{"formula": "orthorhombic N2NbTa", "sg": "Pmc2_1", "xc": "PET-OMat-S (machine-learned potential)", "conventional cell volume [Å³]": 105.7, "number of formula units Z": 2}
{"formula": "Zr2Te3", "sg": "R-3", "xc": "DFT-r2SCAN", "unit cell volume (hexagonal axes) [Å³]": 866.7, "number of formula units Z": 6}
{"formula": "monoclinic CNNbTi", "sg": "C2/m", "xc": "PET-MAD-S 1.6 (machine-learned potential)", "cell volume (16 atoms) [Å³]": 168.3, "volume per atom [Å³]": 10.52}
{"formula": "tetragonal CdCsF4Li", "sg": "P4/mmm", "xc": "DFT-PBE", "unit cell volume (Z = 1) [Å³]": 146.3}
{"formula": "Co9Al2Ga", "sg": "Immm", "xc": "DFT-HSE06", "remark": "doubtful: the cell isn't fully relaxed", "cell volume V (24 atoms) [Å³]": 285.0}
{"formula": "Cs2CaCdBi2", "sg": "P-4m2", "xc": "r2SCAN+rVV10", "unit cell volume [Å³]": 241.9, "number of formula units Z": 1}
{"formula": "hexagonal AuBPt3", "sg": "P-62m", "xc": "DFT-r2SCAN", "cell volume [Å³]": 215.2, "number of formula units Z": 3}
{"formula": "tetragonal C3Ti2Zr", "sg": "I4/mmm", "xc": "DFT-r2SCAN", "conventional cell volume [Å³]": 134.7, "number of formula units Z": 2, "volume per atom [Å³]": 11.22}
{"formula": "Rb2Sn2O3", "sg": "R-3m", "xc": "DFT-r2SCAN", "conventional cell volume (hexagonal axes) [Å³]": 489.3, "number of formula units Z": 3}
{"formula": "L12 Tl3Y", "xc": "DFT-HSE06", "unit cell volume (4 atoms) [Å³]": 106.2}
{"formula": "columbite O2Ti", "xc": "Buckingham (force field)", "conventional cell volume [Å³]": 120.1, "number of formula units Z": 4}
{"formula": "orthorhombic C2CaCu", "sg": "Amm2", "xc": "r2SCAN+rVV10", "conventional cell volume (8 atoms) [Å³]": 103.2}
{"formula": "ZrMo2Si6", "sg": "C222", "xc": "DFT-r2SCAN", "conventional cell volume (Z = 2) [Å³]": 257.9, "volume per atom [Å³]": 14.33}
{"formula": "trigonal CoIr", "sg": "P3m1", "xc": "MACE-MPA-0 (machine-learned potential)", "unit-cell volume (Z = 2) [Å³]": 52.19}
{"formula": "VSn", "sg": "R-3m", "xc": "DFT-r2SCAN", "unit cell volume (hexagonal axes) [Å³]": 107.4, "number of formula units Z": 3, "volume per atom [Å³]": 17.90}
{"formula": "monoclinic NaNiO2", "xc": "r2SCAN+D4", "volume of the conventional unit cell (8 atoms) [Å³]": 77.52}